First-principles data

HSE06 run on Ag₄Sn (C2/m) finished: bulk modulus K = 83 GPa
r2SCAN+rVV10 run on Y4PtTeSe2 (P2/m) finished: bulk modulus K = 70 GPa
PBEsol run on Ga₃P₂As (Pmn2₁) finished: bulk modulus K = 80 GPa
r2SCAN run on Mg₂Au₃Al₂ (C2/m) finished: bulk modulus K = 91 GPa
r2SCAN run on Hf₆ON (R-3) finished: bulk modulus K = 159 GPa
r2SCAN run on NaNpN₂ (C2/m) finished: bulk modulus K = 81 GPa
r2SCAN run on Y₂CoIrGa (Imm2) finished: bulk modulus K = 110 GPa
SevenNet-l3i5 (machine-learned potential) run on RbAlTe₂ (C2/c) finished: bulk modulus K = 9 GPa
r2SCAN+rVV10 run on Mg₂HgZnS₄ (I-42m) finished: bulk modulus K = 65 GPa
HSE12s run on Ni₂CuIn₃ (P-3m1) finished: bulk modulus K = 116 GPa
PET-MAD-S 1.6 (machine-learned potential) run on CaScTaPt₂ (I-4m2) finished: bulk modulus K = 108 GPa
Stillinger-Weber (force field) run on CdHgZnTe₃ (P3m1) finished: bulk modulus K = 47 GPa
r2SCAN run on Ti₄Co₃Pd (R-3m) finished: bulk modulus K = 157 GPa
r2SCAN+rVV10 run on BiSiSe3 (R-3) finished: bulk modulus K = 28 GPa
r2SCAN run on Hf₅RuZn₄ (P4/mmm) finished: bulk modulus K = 139 GPa
r2SCAN run on Pd₅InAl₂ (I4/mmm) finished: bulk modulus K = 159 GPa